Task: estimate the r2SCAN+rVV10 result for SrO2(001) [I4/mmm] with a PbTe(100) [Fm-3m] overlayer.
Answer: work of separation 0.401 J/m², shortest distance across 3.05 Å and interface dipole 0.322 eV

Q: What does r2SCAN+rVV10 give for Cmcm CaPtO3(011) on P63/mmc MoTe2(0001), fit 2?
A: The work of separation is 0.637 J/m², the shortest distance across is 2.61 Å and the interface dipole is 0.881 eV.

Q: What does r2SCAN+rVV10 give for Si2N2O(110) [Cmc2_1] with a C(100) [Fd-3m] overlayer?
A: The work of separation is 2.81 J/m², the shortest distance across is 1.49 Å and the interface dipole is 0.15 eV.

Task: estimate the r2SCAN+rVV10 result for ZrGe2(001) [Cmcm] with a TaO2(100) [P4_2/mnm] overlayer.
Answer: work of separation 1.07 J/m², shortest distance across 2.02 Å and contact potential 0.56 eV